Computed values

rock-salt lithium iodide / rev-vdW-DF2 / harmonic mean of the directional hole effective masses 0.819 mₑ
cadmium chloride in R-3m, rhombohedral, (0001) biaxial strain, ε = +1% / PBE+D3 (remark: doubtful) / harmonic mean of the directional hole effective masses 1.387 mₑ
rock-salt barium selenide in Fm-3m, cubic, -1% strain applied along the [110] axis / vdW-DF-C09 / harmonic mean of the directional hole effective masses 0.445 mₑ / strain energy per atom 0.550 meV per atom / uniaxial tensile stress (negative in compression) -0.498 GPa
indium(I) bromide in Cmcm, orthorhombic / MS2 / harmonic mean of the directional hole effective masses 0.236 mₑ
rubidium telluride in Fm-3m, cubic, in the unit cell of Rb<sub>2</sub>Se / r²SCAN+D4 (remark: doubtful) / harmonic mean of the directional hole effective masses 1.884 mₑ
CdHgZnTe<sub>3</sub> in Imm2, orthorhombic / GLLB-SC / harmonic mean of the directional hole effective masses 0.091 mₑ
Ga3Al3P4As2 in Pmm2 / DFT (PBE) / harmonic mean of the directional hole effective masses 0.231 mₑ
KSnP in P6<sub>3</sub>mc, hexagonal / DFT (r2SCAN) / harmonic mean of the directional hole effective masses 0.455 mₑ
wurtzite aluminum nitride / PBEsol+D3 / harmonic mean of the directional hole effective masses 0.643 mₑ
CdHgSSe in P3m1 / r²SCAN+D3(BJ) / harmonic mean of the directional hole effective masses 0.126 mₑ
tetragonal rutile tin dioxide, (001) biaxial strain, ε = -0.5% / MS2 / harmonic mean of the directional hole effective masses 1.425 mₑ
In<sub>2</sub>GaP<sub>3</sub> in P3m1, trigonal / DFT (PBE) / harmonic mean of the directional hole effective masses 0.119 mₑ
spinel magnesium thioaluminate / DFT (PBEsol) / harmonic mean of the directional hole effective masses 0.802 mₑ
AlB<sub>5</sub>N<sub>6</sub> in P31m, trigonal / DFT (PBEsol) / harmonic mean of the directional hole effective masses 0.748 mₑ / modulus of rigidity (Hill average) 276.2 GPa / E<sub>VRH</sub> 652.3 GPa / highest phonon frequency at q = 0 for the cell used in the calculation 1051 1/cm / energy of mixing ΔE<sub>mix</sub> (reference states: AlN and BN, both in space group P63mc) 133.6 meV per atom / Voigt-Reuss-Hill Poisson ratio ν<sub>VRH</sub> 0.181
wurtzite aluminum phosphide in P6<sub>3</sub>mc, hexagonal / rSCAN / harmonic mean of the directional hole effective masses 0.458 mₑ
calcium magnesium nitride in P-3m1, trigonal / DFT (PBEsol) / harmonic mean of the directional hole effective masses 0.461 mₑ